First-principles data

YCrW2O8 [P2/c, no. 13] by r²SCAN+U -> net magnetic moment 0.42 μB/atom
WSeS [R3m, no. 160] by r²SCAN+rVV10 -> net magnetic moment 0.00 μB/atom
P4Se3 [R3m, no. 160] by r²SCAN+rVV10 -> net magnetic moment 0.00 μB/atom
AlAsO3 [R-3, no. 148] by HSE06 -> net magnetic moment 0.00 μB/atom
KSrNi2Ti8N12 [C2/m, no. 12] by r²SCAN (remark: the magnetic order is undecided) -> net magnetic moment 0.06 μB/atom
PdRuMoO6 [P-1] by r²SCAN (remark: the magnetic order is undecided) -> net magnetic moment 0.22 μB/atom
K4Ce3InS8 [R-3m, no. 166] by r²SCAN+rVV10 -> net magnetic moment 0.18 μB/atom
SrCuTeO6 [P-31m, no. 162] by PBEsol -> net magnetic moment 0.06 μB/atom
Mn3InGaAl [Pm, no. 6] by LDA -> net magnetic moment 1.29 μB/atom
CeYN2 [R-3m, no. 166] by PBEsol -> net magnetic moment 0.00 μB/atom
Ca2Y3Co5C5 [Pmmm, no. 47] by r²SCAN -> net magnetic moment 0.00 μB/atom
BiPd2ZrS6 [P-1, no. 2] by r²SCAN+rVV10 -> net magnetic moment 0.00 μB/atom